Simulation summary

Task: estimate the r2SCAN+rVV10 result for Hg2TeI2 (space group I-42d).
Answer: density 6.66 g/cm³, energy above competing phases 125 meV/atom and cohesive energy 1.56 eV/atom

Task: estimate the DFT (r2SCAN) result for neodymium zirconium nitride (Nd$_{2}$Zr$_{3}$N$_{3}$) (space group P3m1, #156).
Answer: density 7.25 g/cm³, energy above competing phases 111 meV/atom and states at Fermi level 0.51 per eV per atom

Task: estimate the r2SCAN+rVV10 result for NiCu$_{2}$GeP$_{4}$ (space group P2$_{1}$/c, #14).
Answer: density 5.40 g/cm³, energy above competing phases 80 meV/atom, cohesive energy 4.09 eV/atom and states at Fermi level 0.27 per eV per atom

Task: estimate the DFT (r2SCAN) result for barium lead oxide (Ba$_{2}$PbO$_{3}$) (space group P2$_{1}$3, #198).
Answer: density 6.23 g/cm³, energy above competing phases 121 meV/atom and cohesive energy 4.77 eV/atom

Task: estimate the revTPSS result for yttrium niobium germanide (YNbGe) (space group P4/nmm, #129).
Answer: density 6.75 g/cm³ and states at Fermi level 0.56 per eV per atom

Task: estimate the r2SCAN+rVV10 result for silver manganese aluminum telluride (AgMn$_{2}$AlTe$_{4}$) (space group I$\bar{4}$, #82).
Answer: density 5.14 g/cm³, energy above competing phases 20 meV/atom and cohesive energy 3.44 eV/atom

Q: What does DFT (r2SCAN) give for amorphous W–Si (62 at.% W and 38 at.% Si) (remark: a learned potential made the glass)?
A: The density is 13.8 g/cm³.

Q: What does DFT (r2SCAN) give for calcium copper zinc boride (CaCu$_{2}$Zn$_{2}$B) (space group P4/mmm, #123)?
A: The density is 5.714 g/cm³, the mean distance to the nearest neighbour is 2.305 Å, the lattice constant a is 4.022 Å, the lattice constant c is 5.547 Å and the mean distance from the Cu site to its 2 nearest neighbours is 2.011 Å.

Task: estimate the r2SCAN+rVV10 result for amorphous Si25Sb10As7Se58 (remark: a learned potential made the glass).
Answer: density 3.80 g/cm³

Q: What does DFT (r2SCAN) give for AlB2-type chromium diboride?
A: The density is 5.21 g/cm³, the energy above competing phases is -12 meV/atom, the cohesive energy is 5.64 eV/atom and the states at Fermi level is 0.37 per eV per atom.
In the lab, CrB2 (P6/mmm) shows a density of 5.22 g/cm³ (pycnometry).

Q: What does DFT (r2SCAN) give for gold tin antimonide (Au$_{2}$SnSb) (space group P$\bar{6}$m2, #187)?
A: The density is 11.23 g/cm³, the mean distance to the nearest neighbour is 2.843 Å, the lattice constant a is 4.399 Å, the lattice constant c is 5.598 Å and the mean distance from the Au site to its 8 nearest neighbours is 2.875 Å.

Q: What does DFT (r2SCAN) give for Tb2FeCo2 (space group Immm)?
A: The density is 9.08 g/cm³, the energy above competing phases is 42 meV/atom and the states at Fermi level is 0.64 per eV per atom.

Q: What does r2SCAN+rVV10 give for Ce4Ge2Bi (space group I-42d)?
A: The density is 7.43 g/cm³, the energy above competing phases is 12 meV/atom, the cohesive energy is 4.90 eV/atom and the states at Fermi level is 0.73 per eV per atom.

Task: estimate the r2SCAN+rVV10 result for amorphous Hf-Si-O-N (cation ratio Hf:Si = 71:29, N/(N+O) = 0.43) (remark: a learned potential made the glass).
Answer: density 8.03 g/cm³

Q: What does DFT (r2SCAN) give for YFeBC (space group Pmc2$_{1}$, #26)?
A: The density is 5.33 g/cm³, the energy above competing phases is 141 meV/atom, the cohesive energy is 5.97 eV/atom and the states at Fermi level is 0.18 per eV per atom.

Q: What does DFT (r2SCAN) give for TaMoCN (space group P3m1)?
A: The density is 11.88 g/cm³, the energy above competing phases is 46 meV/atom, the cohesive energy is 7.21 eV/atom and the states at Fermi level is 0.20 per eV per atom.

Q: What does DFT (r2SCAN) give for Nb$_{4}$V$_{12}$BeSiB$_{8}$ (space group P4/mcc, #124)?
A: The density is 6.28 g/cm³, the energy above competing phases is 65 meV/atom, the cohesive energy is 6.03 eV/atom and the states at Fermi level is 0.52 per eV per atom.

Q: What does r2SCAN+U give for Ti2Si2O7 (space group P21/c)?
A: The density is 3.63 g/cm³ and the energy above competing phases is -2 meV/atom.

Q: What does DFT (r2SCAN) give for manganese cobalt germanide (Mn$_{4}$Co$_{3}$Ge) (space group P$\bar{6}$m2, #187)?
A: The density is 7.58 g/cm³, the energy above competing phases is 236 meV/atom, the cohesive energy is 3.88 eV/atom and the states at Fermi level is 0.49 per eV per atom.

Task: estimate the DFT (r2SCAN) result for Y$_{3}$Rh$_{8}$Ga$_{3}$ intermetallic (space group Pm$\bar{3}$m, #221).
Answer: density 8.74 g/cm³, cohesive energy 5.13 eV/atom and states at Fermi level 0.431 per eV per atom

Q: What does r2SCAN+D3(BJ) give for palladium copper silver bromide (Pd$_{2}$CuAgBr$_{12}$) (space group C2/m, #12)?
A: The density is 5.017 g/cm³, the mean distance to the nearest neighbour is 2.489 Å, the lattice constant a is 13.08 Å, the lattice constant b is 10.69 Å, the lattice constant c is 6.596 Å and the β of the conventional cell is 105.4 °.

Q: What does DFT (r2SCAN) give for Co$_{17}$Ni$_{12}$ intermetallic (space group I$\bar{4}$3m, #217)?
A: The density is 9.02 g/cm³, the energy above competing phases is 100 meV/atom, the cohesive energy is 4.59 eV/atom and the states at Fermi level is 0.85 per eV per atom.

Q: What does r2SCAN+U give for VMoO$_{5}$F (space group Pc, #7)?
A: The density is 4.00 g/cm³ and the energy above competing phases is 31 meV/atom.

Q: What does r2SCAN+U give for barium manganese oxide (BaMn$_{2}$O$_{3}$) (space group Immm, #71)?
A: The density is 5.75 g/cm³ and the energy above competing phases is -16 meV/atom.